{"compound": "chalcopyrite cadmium silicon arsenide", "method": "BLYP", "unit cell volume (Z = 4) [Å³]": 419.5, "volume per atom [Å³]": 26.22}
{"compound": "ZrTi5C3", "space_group": "C2/m", "method": "r2SCAN meta-GGA", "cell volume [Å³]": 498.6, "number of formula units Z": 4, "volume per atom [Å³]": 13.85}
{"compound": "Ba2SrIr", "space_group": "Immm", "method": "r²SCAN+rVV10", "volume of the unit cell (8 atoms) [Å³]": 362.0, "volume per atom [Å³]": 45.25}
{"compound": "LiAg2TaSe4", "space_group": "P-42m", "method": "PET-OMat-S (machine-learned potential)", "unit cell volume (Z = 1) [Å³]": 246.5}
{"compound": "MgAs2TiS6", "space_group": "R3", "method": "GGA-PBEsol", "conventional cell volume (hexagonal axes, 30 atoms) [Å³]": 617.8, "volume per atom [Å³]": 20.59}
{"compound": "RbTlSc2S4", "space_group": "P-6m2", "method": "GGA-PBEsol", "volume of the conventional unit cell [Å³]": 182.3, "number of atoms in the cell": 8}
{"compound": "ZrSe3", "space_group": "P21/m", "method": "HSE06 hybrid DFT", "unit cell volume (8 atoms) [Å³]": 206.3}
{"compound": "TiSn2S6", "space_group": "P-31m", "method": "r²SCAN+D3(BJ)", "volume of the unit cell [Å³]": 197.9, "number of formula units Z": 1}
{"compound": "KSn2Cl5", "space_group": "I4/mcm", "method": "DFT-LDA", "unit cell volume (32 atoms) [Å³]": 778.0}
{"compound": "KLaSn2O6", "space_group": "P4/mmm", "method": "CHGNet 0.3.0+D3(BJ) (machine-learned potential)", "cell volume (Z = 1) [Å³]": 136.3}
{"compound": "Ru2NiCuAl4", "space_group": "I4mm", "method": "GGA-PBEsol", "cell volume V (Z = 2) [Å³]": 204.3}
{"compound": "InGa3BSb5", "space_group": "R3m", "method": "BLYP", "unit-cell volume (hexagonal axes) [Å³]": 927.4, "number of atoms in the cell": 30, "volume per atom [Å³]": 30.91}
{"compound": "Mg5Hg", "space_group": "P2/m", "method": "GGA-PBEsol", "unit cell volume (12 atoms) [Å³]": 260.6}
{"compound": "ThAl2", "space_group": "P6/mmm", "method": "r2SCAN meta-GGA", "unit-cell volume (3 atoms) [Å³]": 70.35, "volume per atom [Å³]": 23.45}
{"compound": "B2 MgAg", "space_group": "Pm-3m", "method": "r2SCAN meta-GGA", "cell volume V (2 atoms) [Å³]": 36.06}
{"compound": "Na2TlInCl4", "space_group": "P2/m", "method": "MACE-MPA-0 (machine-learned potential)", "unit-cell volume (8 atoms) [Å³]": 229.4}